DFT results

According to r2SCAN, Mg4 Pt3 Zn1 (I4/mmm) has an energy above the convex hull of 44 meV atom⁻¹, a cohesion energy of 3.89 eV/atom, a total density of states (TDOS) at E_F of 0.29 per eV per atom, a Sommerfeld constant without mass enhancement of 5.52 mJ/(mol K²), a crystal density of 9.82 g/cm^3 and a formation energy with SOC of -0.693 eV/atom. According to r2SCAN, Cu2 Pd3 Sr1 (P6/mmm) has an energy above the convex hull of 2 meV atom⁻¹, a cohesion energy of 4.04 eV/atom, a total density of states (TDOS) at E_F of 0.36 per eV per atom, a Sommerfeld constant without mass enhancement of 5.04 mJ/(mol K²) and a crystal density of 8.48 g/cm^3. According to r2SCAN, Ni1 Zn5 (Amm2) has an energy above the convex hull of 74 meV atom⁻¹, a cohesion energy of 2.10 eV/atom, a total density of states (TDOS) at E_F of 0.32 per eV per atom, a Sommerfeld constant without mass enhancement of 4.44 mJ/(mol K²) and a crystal density of 8.10 g/cm^3. At the r2SCAN level, Nb1 Ta1 W6 (Cmmm) shows an energy above the convex hull of 8 meV atom⁻¹, a cohesion energy of 7.85 eV/atom, a total density of states (TDOS) at E_F of 0.36 per eV per atom, a Sommerfeld constant without mass enhancement of 6.72 mJ/(mol K²), a crystal density of 17.51 g/cm^3 and a formation energy with SOC of -0.066 eV/atom. According to r2SCAN, Al2 Ca8 In1 (Immm) has an energy above the convex hull of 49 meV atom⁻¹, a cohesion energy of 2.60 eV/atom, a total density of states (TDOS) at E_F of 0.38 per eV per atom, a Sommerfeld constant without mass enhancement of 9.8 mJ/(mol K²) and a crystal density of 2.31 g/cm^3. At the r2SCAN level, Ge3 Rh1 Sr3 (Cmcm) shows an energy above the convex hull of 120 meV atom⁻¹, a cohesion energy of 3.84 eV/atom, a total density of states (TDOS) at E_F of 0.54 per eV per atom, a Sommerfeld constant without mass enhancement of 8.89 mJ/(mol K²) and a crystal density of 5.51 g/cm^3. At the r2SCAN level, Ga8 Zn1 (I4/mmm) shows an energy above the convex hull of 149 meV atom⁻¹, a cohesion energy of 2.54 eV/atom, a total density of states (TDOS) at E_F of 0.37 per eV per atom, a Sommerfeld constant without mass enhancement of 7.74 mJ/(mol K²) and a crystal density of 6.44 g/cm^3. According to r2SCAN, Ag6 Ca1 Sn2 (P4/mmm) has an energy above the convex hull of 58 meV atom⁻¹, a cohesion energy of 3.00 eV/atom, a total density of states (TDOS) at E_F of 0.27 per eV per atom, a Sommerfeld constant without mass enhancement of 5.76 mJ/(mol K²), a crystal density of 7.94 g/cm^3 and a formation energy with SOC of -0.130 eV/atom. At the r2SCAN level, Rh2Cm5O12 (C2/m) shows an energy above the convex hull of 0.0 meV atom⁻¹, a cohesion energy of 6.04 eV/atom, a total density of states (TDOS) at E_F of 0.35 per eV per atom, a Sommerfeld constant without mass enhancement of 1.01 ×10⁻⁴ k_B/K per atom, a crystal density of 10.22 g/cm^3 and a total magnetization of 32 μB per formula unit. At the r2SCAN level, AcTl3 (Pm-3m) shows an energy above the convex hull of 0.0 meV atom⁻¹, a cohesion energy of 2.82 eV/atom, a total density of states (TDOS) at E_F of 0.58 per eV per atom, a Sommerfeld constant without mass enhancement of 5.44 mJ/(mol K²), a crystal density of 11.26 g/cm^3 and a formation energy with SOC of -0.423 eV/atom. According to r2SCAN, Co1 Ga2 Sc3 (Pnma) has an energy above the convex hull of 68 meV atom⁻¹, a cohesion energy of 4.26 eV/atom, a total density of states (TDOS) at E_F of 0.50 per eV per atom, a Sommerfeld constant without mass enhancement of 7.08 mJ/(mol K²) and a crystal density of 4.95 g/cm^3. At the r2SCAN level, Cu1 K1 Ni1 Se3 (P21/m) shows an energy above the convex hull of 58 meV atom⁻¹, a cohesion energy of 3.38 eV/atom, a total density of states (TDOS) at E_F of 0.36 per eV per atom, a Sommerfeld constant without mass enhancement of 5.04 mJ/(mol K²) and a crystal density of 4.96 g/cm^3. At the r2SCAN level, VPt (Pmma) shows an energy above the convex hull of 34 meV atom⁻¹, a cohesion energy of 5.82 eV/atom, a total density of states (TDOS) at E_F of 0.65 per eV per atom, a Sommerfeld constant without mass enhancement of 3.06 mJ/(mol K²), a crystal density of 14.27 g/cm^3 and a formation energy with SOC of -0.640 eV/atom. According to r2SCAN, Nb14 Pt1 Ti1 (Cmmm) has an energy above the convex hull of 39 meV atom⁻¹, a cohesion energy of 6.38 eV/atom, a total density of states (TDOS) at E_F of 1.11 per eV per atom, a Sommerfeld constant without mass enhancement of 41.9 mJ/(mol K²), a crystal density of 9.06 g/cm^3 and a formation energy with SOC of -0.107 eV/atom. According to r2SCAN, Pt3 Y2 Zn1 (P63/mmc) has an energy above the convex hull of 38 meV atom⁻¹, a cohesion energy of 5.58 eV/atom, a total density of states (TDOS) at E_F of 0.47 per eV per atom, a Sommerfeld constant without mass enhancement of 6.66 mJ/(mol K²), a crystal density of 12.47 g/cm^3 and a formation energy with SOC of -1.104 eV/atom. According to r2SCAN, Ag1 C1 Sc2 (R-3m) has an energy above the convex hull of 54 meV atom⁻¹, a cohesion energy of 5.08 eV/atom, a total density of states (TDOS) at E_F of 0.42 per eV per atom, a Sommerfeld constant without mass enhancement of 3.96 mJ/(mol K²) and a crystal density of 5.06 g/cm^3. According to r2SCAN, Pt8Ga (I4/mmm) has an energy above the convex hull of 8 meV atom⁻¹, a cohesion energy of 5.57 eV/atom, a total density of states (TDOS) at E_F of 1.00 per eV per atom, a Sommerfeld constant without mass enhancement of 21.24 mJ/(mol K²), a crystal density of 19.9 g/cm^3 and a formation energy with SOC of -0.194 eV/atom. According to r2SCAN, C1 Ga2 Ti6 (Fm-3m) has an energy above the convex hull of 65 meV atom⁻¹, a cohesion energy of 5.11 eV/atom, a total density of states (TDOS) at E_F of 0.92 per eV per atom, a Sommerfeld constant without mass enhancement of 19.53 mJ/(mol K²) and a crystal density of 5.34 g/cm^3. At the r2SCAN level, Fe6 Hf1 Ti5 (Cmmm) shows an energy above the convex hull of 33 meV atom⁻¹, a cohesion energy of 5.00 eV/atom, a total density of states (TDOS) at E_F of 0.17 per eV per atom, a Sommerfeld constant without mass enhancement of 4.8 mJ/(mol K²), a crystal density of 7.94 g/cm^3 and a formation energy with SOC of -0.193 eV/atom. At the r2SCAN level, Ga3 Ir2 Ni3 (Cmmm) shows an energy above the convex hull of 0.0 meV atom⁻¹, a cohesion energy of 4.95 eV/atom, a total density of states (TDOS) at E_F of 0.49 per eV per atom, a Sommerfeld constant without mass enhancement of 9.20 mJ/(mol K²), a crystal density of 12.61 g/cm^3 and a formation energy with SOC of -0.352 eV/atom. According to r2SCAN, Ga1 Y1 Zn3 (I4mm) has an energy above the convex hull of 6 meV atom⁻¹, a cohesion energy of 2.74 eV/atom, a total density of states (TDOS) at E_F of 0.33 per eV per atom, a Sommerfeld constant without mass enhancement of 3.85 mJ/(mol K²) and a crystal density of 6.63 g/cm^3. According to r2SCAN, Pd7 Sb2 Zn1 (I4/mmm) has an energy above the convex hull of 70 meV atom⁻¹, a cohesion energy of 3.92 eV/atom, a total density of states (TDOS) at E_F of 0.34 per eV per atom, a Sommerfeld constant without mass enhancement of 8.0 mJ/(mol K²), a crystal density of 10.1 g/cm^3 and a formation energy with SOC of -0.391 eV/atom. According to r2SCAN, Cr1 Pd1 Rh2 (P4/mmm) has an energy above the convex hull of 64 meV atom⁻¹, a cohesion energy of 4.71 eV/atom, a total density of states (TDOS) at E_F of 0.92 per eV per atom, a Sommerfeld constant without mass enhancement of 8.68 mJ/(mol K²) and a crystal density of 10.93 g/cm^3. At the r2SCAN level, Sb2 Si2 Ti5 (Cmce) shows an energy above the convex hull of 0.0 meV atom⁻¹, a cohesion energy of 4.93 eV/atom, a total density of states (TDOS) at E_F of 0.63 per eV per atom, a Sommerfeld constant without mass enhancement of 13.41 mJ/(mol K²), a crystal density of 5.69 g/cm^3 and a formation energy with SOC of -0.728 eV/atom.